Calculated properties

crystal, space group, theory, remark, result
Cd4HgO5, #12, SevenNet-0 (machine-learned potential), -, conventional cell volume 278.9 Å³; number of formula units Z 2
Rb6Mn3Cl14, #143, r2SCAN+U+rVV10, -, conventional cell volume (23 atoms) 728.6 Å³; volume per atom 31.68 Å³
Pd5Zn6, #12, DFT-PBEsol, doubtful: it relaxed to a cell whose proportions differ from the given one's by over 8%, cell volume (22 atoms) 317.3 Å³
PdAu2In4, #166, vdW-DF-C09, -, "volume of the conventional unit cell (hexagonal axes, Z = 3) 466.0 Å³"
CuAgAl2Te4, I-4, DFT-HSE06, -, unit cell volume 466.2 Å³; number of formula units Z 2
Ta4ZnC2S, #187, DFT-r2SCAN, -, volume of the conventional unit cell (8 atoms) 111.0 Å³
Ni2CuAl5, Imm2, SevenNet-l3i5 (machine-learned potential), -, unit cell volume (16 atoms) 214.0 Å³
Cs3RbSe2, #115, DFT-PBEsol, -, unit cell volume (6 atoms) 277.0 Å³
CsRbP2F8, #5, DFT-PBEsol, -, cell volume 473.9 Å³; number of formula units Z 2
nickeline (NiAs), #194, DFT-PBEsol, -, cell volume V 55.56 Å³; number of formula units Z 2
tetragonal PbTiO3, #99, DFT-PBEsol, -, volume of the unit cell 63.48 Å³; number of atoms in the cell 5; volume per atom 12.70 Å³
PmTaBr8, P-1, r2SCAN+rVV10, -, volume of the unit cell 1292 Å³; number of formula units Z 4